DFT results

1. CsLiThTe3 (Cmcm): r2SCAN cell volume V 925.7 Å³, number of formula units Z 4
2. ZrAl2Si2 (P-3m1): r2SCAN-L cell volume V 90.18 Å³, number of atoms in the cell 5
3. Mg3Cu4Be5 (P1): r2SCAN cell volume V (Z = 1) 140.6 Å³, volume per atom 11.72 Å³
4. YSc2Mg5 (I4/mmm): r2SCAN cell volume V 383.7 Å³, number of formula units Z 2
5. Al2SSe2 (Cc): PET-OMat-S (machine-learned potential) cell volume V (20 atoms) 503.1 Å³
6. L12 PtCu3: LDA (remark: doubtful: the cell isn't fully relaxed) cell volume V (4 atoms) 47.90 Å³, volume per atom 11.97 Å³
7. TiAgAu2P5 (C2/m): r2SCAN+rVV10 cell volume V (72 atoms) 1232 Å³, volume per atom 17.11 Å³
8. BaMgO2 (P4/nmm): r2SCAN cell volume V 120.8 Å³, number of formula units Z 2
9. GeWO5 (I4mm): r2SCAN cell volume V (Z = 2) 223.8 Å³, volume per atom 15.99 Å³
10. SrLaYF8 (C2): vdW-DF-cx cell volume V 311.2 Å³, number of formula units Z 2, volume per atom 14.15 Å³
11. SrSc2TiO6 (R32): PBEsol cell volume V (hexagonal axes) 373.8 Å³, number of formula units Z 3
12. Mo2Se3Te (C2/m): rVV10 cell volume V 543.8 Å³, number of formula units Z 4, volume per atom 22.66 Å³
13. C11b Ti2Pd: r2SCAN+SOC cell volume V 95.56 Å³, number of formula units Z 2
14. Y6CN2O3 (C2/m): BLYP cell volume V (24 atoms) 366.3 Å³
15. La6Zr3O2 (I4/mmm): PBEsol cell volume V 589.3 Å³, number of formula units Z 2
16. Y2NiZn (P21/m): r2SCAN cell volume V (8 atoms) 172.6 Å³
17. TiPtAu7 (Imm2): EAM (force field) (remark: doubtful: it relaxed to a cell whose proportions differ from the given one's by over 8%) cell volume V (Z = 2) 305.6 Å³
18. CoAu5 (Cmmm): EAM (force field) (remark: not the ground state) cell volume V 191.8 Å³, number of atoms in the cell 12
19. Cu4Al7SbO16 (P2/m): PBE0 cell volume V 275.2 Å³, number of atoms in the cell 28
20. TiFeO3 (R32): PBE cell volume V (hexagonal axes) 315.6 Å³, number of formula units Z 6, volume per atom 10.52 Å³
21. Cu2SiSe3 (Imm2): mBEEF cell volume V (12 atoms) 249.6 Å³
22. Ti2MnRu3 (P4/mmm): PBEsol cell volume V 82.45 Å³, number of atoms in the cell 6
23. Fe6AlSn (P4/mmm): r2SCAN cell volume V 103.8 Å³, number of formula units Z 1, volume per atom 12.98 Å³
24. MoTe3O9 (P31c): PBEsol cell volume V (52 atoms) 717.1 Å³
25. RuIrNi2Al4 (Pmm2): PET-OMat-S (machine-learned potential) cell volume V (Z = 1) 103.1 Å³
26. Rb2NiO3 (C2/c): r2SCAN+U cell volume V 397.9 Å³, number of formula units Z 4, volume per atom 16.58 Å³
27. Li2HgHfF8 (I-4): r2SCAN cell volume V (Z = 2) 278.6 Å³
28. SiSn (Pm-3m): LDA cell volume V (2 atoms) 40.26 Å³
29. CoRh2Cd (Fm-3m): r2SCAN cell volume V (16 atoms) 235.4 Å³
30. CdAs2O6 (P-31m): PBE cell volume V (9 atoms) 104.9 Å³, volume per atom 11.65 Å³
31. rock-salt InAs (Fm-3m): GFN1-xTB (tight binding) cell volume V 156.2 Å³, number of atoms in the cell 8
32. Pt2SbTe2 (P63/mmc): r2SCAN+rVV10 cell volume V 232.0 Å³, number of atoms in the cell 10